| crystal | space group | system | method | remark | result |
|---|---|---|---|---|---|
| BaSmFe2O5 | P4/mmm | - | HSE | 4f levels left out | calculated least direct gap 1.65 eV |
| cubic Pd6Ag2B | Fm-3m, No. 225 | - | r²SCAN | - | bulk modulus 157 GPa |
| double perovskite Ba2MgWO6 | - | vacant oxygen site, at the allowed chemical potentials that minimize its formation energy | r2SCAN with HSE06 band edges | further charges may be stable | formation energy with Fermi level at valence band top (charge +2) -4.95 eV; formation energy with Fermi level at valence band top (charge +1) -1.76 eV; formation energy with Fermi level at valence band top (charge 0) 2.23 eV |
| rhombohedral ScAg6Zn8 | R-3, No. 148 | - | r²SCAN | - | energy of formation -0.02 eV/atom |
| C5H4Br13Cu5N | P-1 | - | r2SCAN+rVV10 | - | nearest neighbours (N–H) 1.03 Å; nearest neighbours (H–C) 1.08 Å; nearest neighbours (C–C) 1.38 Å; nearest neighbours (C–Br) 1.87 Å; nearest neighbours (Cu–Br) 2.39 Å |
| trigonal Sm2O2(CN2) | P-3m1, No. 164 | samarium interstitial | r2SCAN with HSE06 band edges | further charges may be stable | unpaired electrons outside 4f shells (charge +3) 0.00; unpaired electrons outside 4f shells (charge +2) 1; unpaired electrons outside 4f shells (charge +1) 0.00; unpaired electrons outside 4f shells (charge 0) 1; unpaired electrons outside 4f shells (charge -1) 0.00; unpaired electrons outside 4f shells (charge -3) 0.00 |
| chalcopyrite AgAlS2 | I-42d | Al on S's site, in the growth that favours it most | r2SCAN with HSE06 band edges | further charges may be stable | formation energy with Fermi level in mid gap 5.10 eV |
| monoclinic Pd7Ga3 | C2/m, No. 12 | (11-2)-oriented surface, Pd2Ga-terminated, with Pd beneath | r²SCAN | - | work function 4.73 eV |
| tetragonal InBi | P4/nmm, No. 129 | - | r²SCAN | - | root mean square Fermi speed 0.69 ×10⁶ m/s; coupling weighted logarithmic mean phonon energy 5.1 meV; coupling weighted root mean square phonon energy 7.8 meV; lambda times mean square phonon energy 31 meV²; phonon energy below which half of lambda lies 4.8 meV; highest phonon energy 17 meV |
| monoclinic Ba2SiSe2S2 | P21/m, No. 11 | calculated at 300 K | r2SCAN+rVV10 | - | cubic forces at classical thermal displacements percent of harmonic 18; four phonon percent of heat carrying phonons scattering 28; tunnelling percent of conductivity 29 |
| La3BeCrS7 | P63 | - | r²SCAN | - | rms displacement along one axis at 298 K (La) 0.094 Å; rms displacement along one axis at 298 K (Be) 0.102 Å; rms displacement along one axis at 298 K (Cr) 0.079 Å; rms displacement along one axis at 298 K (S) 0.093 Å |
| monoclinic BaAgBSe3 | C2/m, No. 12 | - | r2SCAN+rVV10 | - | electron density of states mass 1.4 m_e; effective density of conduction states at 300 K 4.3e+19 per cm³; distance to the next conduction band 0.70 eV; hole mass 0.65 m_e; hole density of states mass 1.4 m_e; effective density of valence states at 300 K 3.9e+19 per cm³ |
| monoclinic Tl2NpSnS4 | P2/m, No. 10 | - | r2SCAN+rVV10 | - | net moment 0.00 μB/atom |
| monoclinic KNbPdTe3 | P21/m, No. 11 | - | r2SCAN+rVV10 | - | calculated band gap 0.00 eV |
| cubic Mn | P4132, No. 213 | isolated Sb solute atom | r²SCAN | it replaces Mn | heat of solution from its element -0.27 eV; change of volume 5.9 Å³ per solute atom |
| orthorhombic PbGa2Br4 | Cmmm, No. 65 | - | r2SCAN+rVV10 | - | mean Bader basin volume (Pb) 25.3 Å³; mean Bader basin volume (Ga) 23.5 Å³; mean Bader basin volume (Br) 39.0 Å³ |